Q: What does r2SCAN give for Nb5Ru10AlB4 in P4/m?
A: The number of 2p electrons per boron atom in filled states is 2.4 and the B 2p-band center vs. E_F (occupied states) is -4.50 eV.

Q: What does r²SCAN+rVV10 give for GaLa₄S₂Te in P2/m, No. 10?
A: The number of 4p electrons per gallium atom in filled states is 2.2, the Ga 4p-band center vs. E_F (occupied states) is -0.81 eV, the number of 5s electrons per tellurium atom in filled states is 1.5, the Te 5s-band center vs. E_F (occupied states) is -11.89 eV, the number of 5p electrons per tellurium atom in filled states is 4.3 and the Te 5p-band center vs. E_F (occupied states) is -3.61 eV.

Q: What does r2SCAN give for BiO₄Pm in C2/c, No. 15?
A: The number of 5d electrons per promethium atom in filled states is 1.1, the mean energy of the filled promethium 5d states measured from the valence band edge is -2.28 eV, the number of 6s electrons per bismuth atom in filled states is 1.1, the mean energy of the filled bismuth 6s states measured from the valence band edge is -8.50 eV, the number of 6p electrons per bismuth atom in filled states is 1.1 and the mean energy of the filled bismuth 6p states measured from the valence band edge is -3.73 eV.

Task: estimate the r²SCAN+rVV10 result for rubidium hexabromoantimonate(IV) in Fm-3m, No. 225.
Answer: number of 4p electrons per rubidium atom in filled states 6.0, Rb 4p-band center vs. E_F (occupied states) -10.53 eV, number of 5s electrons per antimony atom in filled states 1.7, Sb 5s-band center vs. E_F (occupied states) -9.19 eV, number of 5p electrons per antimony atom in filled states 2.3 and number of 4p electrons per bromine atom in filled states 5.4